Computed values

Sc$_2$Rh$_5$B$_2$Sb [P4/mbm] / r²SCAN / elastic constant C$_{11}$ 331 GPa / elastic constant C$_{12}$ 122 GPa / elastic constant C$_{13}$ 153 GPa / elastic constant C$_{33}$ 336 GPa / elastic constant C$_{44}$ 96.7 GPa / elastic constant C$_{66}$ 111 GPa
TiNbSi [Pnma] / r²SCAN / elastic constant C$_{11}$ 246 GPa / elastic constant C$_{12}$ 135 GPa / elastic constant C$_{13}$ 83.9 GPa / elastic constant C$_{22}$ 227 GPa / elastic constant C$_{23}$ 109 GPa / elastic constant C$_{33}$ 327 GPa
Y$_6$Ge$_2$SiSe$_3$ [C2/m] / r2SCAN+rVV10 / elastic constant C$_{46}$ -11.0 GPa
Ni$_2$PdSe$_4$ [P-1] / r²SCAN / elastic constant C$_{44}$ 38.2 GPa / elastic constant C$_{55}$ 30.0 GPa / elastic constant C$_{66}$ 39.5 GPa / elastic constant C$_{14}$ -12.6 GPa / elastic constant C$_{15}$ 8.3 GPa / elastic constant C$_{16}$ 0.4 GPa
La$_4$Cu$_6$MnS$_{10}$ [P-1] / r²SCAN / elastic constant C$_{11}$ 99.2 GPa / elastic constant C$_{12}$ 60.6 GPa / elastic constant C$_{13}$ 56.7 GPa / elastic constant C$_{22}$ 149 GPa / elastic constant C$_{23}$ 57.1 GPa / elastic constant C$_{33}$ 130 GPa
MgPd$_6$Ga [Cmmm] / r²SCAN / elastic constant C$_{11}$ 182 GPa / elastic constant C$_{12}$ 140 GPa / elastic constant C$_{13}$ 151 GPa / elastic constant C$_{22}$ 186 GPa / elastic constant C$_{23}$ 126 GPa / elastic constant C$_{33}$ 196 GPa
Ba2Sc2O5 [Ima2] / r²SCAN / elastic constant C$_{11}$ 157 GPa / elastic constant C$_{12}$ 89.7 GPa / elastic constant C$_{13}$ 79.8 GPa / elastic constant C$_{22}$ 177 GPa / elastic constant C$_{23}$ 56.8 GPa / elastic constant C$_{33}$ 184 GPa
iron diboride (FeB$_2$) [Pnma] / r²SCAN / elastic constant C$_{11}$ 637 GPa / elastic constant C$_{12}$ 181 GPa / elastic constant C$_{13}$ 152 GPa / elastic constant C$_{22}$ 774 GPa / elastic constant C$_{23}$ 133 GPa / elastic constant C$_{33}$ 616 GPa